Simulation summary

Ti2MnRh2CuAl2 (P-4m2, #115) | r²SCAN | number of 3d electrons per titanium atom in filled states: 2.8 | occupied Ti 3d band center relative to the Fermi level: -2.37 eV | number of 3d electrons per manganese atom in filled states: 6.1 | occupied Mn 3d band center relative to the Fermi level: -1.24 eV | number of 4d electrons per rhodium atom in filled states: 8.4 | occupied Rh 4d band center relative to the Fermi level: -3.38 eV
C16H12N3O4Re (P-1, #2) | r2SCAN+rVV10 | number of 2p electrons per nitrogen atom in filled states: 3.6 | centre of gravity of the occupied N 2p states with respect to the top of the valence band: -5.00 eV | number of 1s electrons per hydrogen atom in filled states: 0.7 | centre of gravity of the occupied H 1s states with respect to the top of the valence band: -6.08 eV | number of 5d electrons per rhenium atom in filled states: 5.7 | centre of gravity of the occupied Re 5d states with respect to the top of the valence band: -2.54 eV
YInTe2 (P63/mmc), (0001) surface | r2SCAN+rVV10 | valence band maximum below the vacuum level: 4.06 eV
MoPt3Sb12 (R-3, #148) | r2SCAN+rVV10 | mass density: 8.51 g/cm3 | formation energy with respect to competing phases: 53 meV per atom | cohesive energy Ec: 3.87 eV per atom | total density of states (TDOS) at EF: 0.08 per eV per atom